Calculated properties

CdHg8PbTl2Rb4S16 (F222) by r2SCAN, of the electrons alone, at long wavelengths -> refraction index 2.398, Δn 0.572
Cu7BiO12 (Im-3) by PBEsol+U, on the structure from r2SCAN+U, of the electrons alone, at long wavelengths -> refraction index 6.524, Δn 0.000